First-principles data

Compound; Symmetry; Case; Method; Remark; Result
monoclinic Zn6AuPd3; P2_1/m, No. 11; -; r²SCAN; -; "E above hull 27 meV per atom; cohesive energy per atom 2.86 eV per atom; D(E_F) 0.30 per eV per atom; γ_band 7.1 mJ/(mol K²); D_calc 10.52 g/cm^3; E_form (SOC) -0.410 eV per atom"
Mg7NiO8; P4/mmm; -; r²SCAN+U, quasi-harmonic to first order, at constant pressure, with the electrons' part, if any; -; heat capacity at constant pressure at 300 K (r2SCAN+U) 304 J/(mol K)
ZnBe15O16; P-4m2; at: X; r²SCAN, harmonic, at constant volume; -; C_v (r2SCAN, harmonic, T = 298 K) 416 J/(mol K)
non-crystalline W0.5N0.39Si0.11; -; -; r²SCAN; a learned potential made the glass; "total DOS at the Fermi level 0.34 per eV per atom; unrenormalised electronic heat capacity coefficient 0.97 ×10⁻⁴ k_B/K per atom"
ScRuRhSi2; I-4m2; -; r²SCAN; -; "E above hull 0.0 meV per atom; cohesive energy per atom 6.01 eV per atom; D(E_F) 0.33 per eV per atom; γ_band 3.90 mJ/(mol K²); D_calc 6.53 g/cm^3"
trigonal Au2V4CN; P-3m1, No. 164; -; PBEsol+DMFT; -; γ_el 13.720 mJ/(mol K²)
trigonal Fe4SrBaO8; P-31m, No. 162; -; r²SCAN+U; -; "C_V at 50 K 66 J/(mol K); C_V at 100 K 141 J/(mol K); C_V at 200 K 230 J/(mol K); C_V at 298 K 276 J/(mol K); C_V at 600 K 326 J/(mol K); C_V at 1000 K 340 J/(mol K)"
amorphous Ti68Bi32 oxide; -; -; r²SCAN+rVV10; a learned potential made the glass; "S_vib(300 K) 2.50 k_B per atom; vibrational zero-point energy 66.9 meV per atom"
monoclinic Li2Cu3Se4O14; C2/c, No. 15; -; r²SCAN; -; "C_V at 50 K 83 J/(mol K); C_V at 100 K 191 J/(mol K); C_V at 200 K 340 J/(mol K); C_V at 298 K 426 J/(mol K); C_V at 600 K 524 J/(mol K); C_V at 1000 K 554 J/(mol K)"
cubic IrMoVTa; F-43m, No. 216; -; r²SCAN; -; "E above hull 72 meV per atom; cohesive energy per atom 6.74 eV per atom; D(E_F) 0.81 per eV per atom; γ_band 7.68 mJ/(mol K²); D_calc 14.21 g/cm^3; E_form (SOC) -0.404 eV per atom"
NiPtGa; P63/mmc; -; r²SCAN; -; "E above hull 29 meV per atom; cohesive energy per atom 4.86 eV per atom; D(E_F) 0.30 per eV per atom; γ_band 2.13 mJ/(mol K²); D_calc 13.62 g/cm^3; E_form (SOC) -0.451 eV per atom"
orthorhombic Cu4YLa; Immm, No. 71; -; r²SCAN; -; "E above hull 11 meV per atom; cohesive energy per atom 4.15 eV per atom; D(E_F) 0.53 per eV per atom; γ_band 7.56 mJ/(mol K²); D_calc 6.88 g/cm^3"
a-Fe0.64B0.23Y0.13; -; -; r²SCAN; a learned potential made the glass; "S_vib(300 K) 3.18 k_B per atom; vibrational zero-point energy 47.2 meV per atom"
Y2Zr3Rh2; C2/m; -; r²SCAN; -; "E above hull 57 meV per atom; cohesive energy per atom 5.68 eV per atom; D(E_F) 0.95 per eV per atom; γ_band 15.68 mJ/(mol K²); D_calc 6.82 g/cm^3"
Hf2Co6B; Fm-3m; -; PBEsol+DMFT; -; γ_el 33.894 mJ/(mol K²)
cubic AlZnPtSc; F-43m, No. 216; -; r²SCAN; -; "E above hull 91 meV per atom; cohesive energy per atom 4.55 eV per atom; D(E_F) 0.39 per eV per atom; γ_band 3.72 mJ/(mol K²); D_calc 8.68 g/cm^3; E_form (SOC) -0.844 eV per atom"